Simulation summary

r²SCAN+U gives Mg$_{2}$MnVO$_{6}$ (P1) a magnetic Curie temperature of 41 K, a mean-field ordering temperature of 55 K, a Curie–Weiss temperature of 55 K, a bandwidth of spin-wave excitations of 13 meV, a stiffness constant D in the magnon dispersion E = Dq² of 30 meV Å² and a micromagnetic exchange stiffness of 0.49 pJ/m. r²SCAN+U predicts that CrTi$_{2}$F$_{9}$ (C2) has a magnetic Curie temperature of 53 K, a mean-field ordering temperature of 88 K, a Curie–Weiss temperature of -55 K, a bandwidth of spin-wave excitations of 57 meV, a stiffness constant D in the magnon dispersion E = Dq² of 250 meV Å² and a micromagnetic exchange stiffness of 0.56 pJ/m. r²SCAN+U predicts that Ti3O5F (P-1) has a magnetic Curie temperature of 5.4 K, a mean-field ordering temperature of 12 K, a Curie–Weiss temperature of 12 K, a bandwidth of spin-wave excitations of 13 meV, a stiffness constant D in the magnon dispersion E = Dq² of 10 meV Å² and a micromagnetic exchange stiffness of 0.04 pJ/m. r²SCAN+U predicts that Mn3O2F4 (P-1) has a magnetic Curie temperature of 149 K, a mean-field ordering temperature of 335 K, a Curie–Weiss temperature of 322 K, a bandwidth of spin-wave excitations of 78 meV, a stiffness constant D in the magnon dispersion E = Dq² of 21 meV Å² and a micromagnetic exchange stiffness of 1.0 pJ/m. r²SCAN+U+rVV10 gives InVCl$_{4}$ (C2/c) a magnetic Curie temperature of 16 K, a mean-field ordering temperature of 47 K, a Curie–Weiss temperature of 47 K, a bandwidth of spin-wave excitations of 24 meV, a stiffness constant D in the magnon dispersion E = Dq² of 19 meV Å² and a micromagnetic exchange stiffness of 0.10 pJ/m. r²SCAN+U predicts that lithium vanadium fluorophosphate (LiV(PO$_{4}$)F) (P$\bar{1}$) has a magnetic Curie temperature of 3.7 K, a mean-field ordering temperature of 6.1 K, a Curie–Weiss temperature of 6.1 K, a bandwidth of spin-wave excitations of 3.2 meV, a stiffness constant D in the magnon dispersion E = Dq² of 5.0 meV Å² and a micromagnetic exchange stiffness of 0.05 pJ/m. r²SCAN+U gives CrTiMoO6 (P42nm) a magnetic Curie temperature of 117 K, a mean-field ordering temperature of 180 K, a Curie–Weiss temperature of 110 K, a bandwidth of spin-wave excitations of 131 meV, a stiffness constant D in the magnon dispersion E = Dq² of 79 meV Å² and a micromagnetic exchange stiffness of 1.3 pJ/m. r²SCAN+U predicts that Li2MnVF6 (R3) has a magnetic Curie temperature of 25 K, a mean-field ordering temperature of 35 K, a Curie–Weiss temperature of -31 K, a bandwidth of spin-wave excitations of 6.1 meV, a stiffness constant D in the magnon dispersion E = Dq² of 43 meV Å² and a micromagnetic exchange stiffness of 0.31 pJ/m.